DFT results

With r2SCAN+rVV10, we obtain for the orthorhombic CuHgSCl (011) surface (Pmma) (top layer Cl, then HgS$_{2}$) a direction-averaged surface stress (tensile positive) of -0.1 N/m.
With HSE06, we obtain for monoclinic Ra$_{2}$GaGeN (P2$_{1}$/m) a calculated energy gap of 0.47 eV.
Calculations on Zn2In2S5 (R3m) (-0.75% biaxial strain in the (11-20) plane) with HSE06+D3 yield a lattice constant c of 45.03 Å, a theoretical density of 4.437 g/cm³, a mean nearest-neighbour distance of 2.377 Å, a shortest S–neighbor distance in the first coordination shell of 2.231 Å, a longest S–neighbour distance in the first coordination sphere of 2.572 Å and a strain perpendicular to the (11$\bar{2}$0) plane of 0.678 %. As measured, unstrained Zn2In2S5 (hexagonal, polytype III_a, R3m) has c = 46.27 Å.
With HSE06 with spin–orbit coupling, we obtain for triclinic SrSi$_{7}$P$_{10}$ (P1) a thermoelectric power of the undoped crystal along its lowest-resistivity direction at 900 K of -552 uV/K, a Seebeck coefficient S of the undoped material at 900 K along the axis of second-highest conductivity of -629 uV/K and a zero-doping Seebeck coefficient at 900 K in the third most conductive principal direction of -566 uV/K.
With PBEsol, we obtain for orthorhombic Ca$_{2}$MnSe$_{3}$ (Cmcm) (moments aligned ferromagnetically) an average volume per atom of 24.4 A^3/atom.
With r2SCAN with spin–orbit coupling, we obtain for holes in the valence band of orthorhombic Rb$_{4}$Mg$_{3}$H$_{10}$ (Cmce) a thermopower S with 1e+18 carriers/cm³ at 900 K of 773 uV/K, a thermopower S with 1e+19 carriers/cm³ at 900 K of 574 uV/K, a thermopower S with 1e+20 carriers/cm³ at 900 K of 376 uV/K and a thermopower S with 1e+21 carriers/cm³ at 900 K of 182 uV/K.
Calculations on SrY2O4 (Cmcm) (at 300 K) with r2SCAN yield a phonon frequency at which cumulative κ$_{lat}$ reaches 50% of the total of 81 cm⁻¹ and a phonon frequency at which cumulative κ$_{lat}$ reaches 90% of the total of 196 cm⁻¹.
Calculations on an interstitial He atom in orthorhombic Ru$_{2}$Ge$_{3}$ with r2SCAN yield a He–host binding energy for a single guest atom of -2.81 eV, a ΔV$_{rel}$(He_i) of 6.1 Å3 and a change in the cell's net magnetic moment due to a single helium interstitial of 0.00 μ_B.